Calculated properties

crystal	symmetry	theory	result	expt.
InCoZrMg	F-43m	HSE06	computed smallest direct gap 1.549 eV; hole mass (harmonic mean over directions) 0.889 m_e	-
PH3	Ama2	r²SCAN+D3(BJ)	computed smallest direct gap 5.011 eV	-
PtS	P42/mmc	HSE06	computed smallest direct gap 1.712 eV	optical gap = 0.8 eV (tetragonal, B17, polycrystal)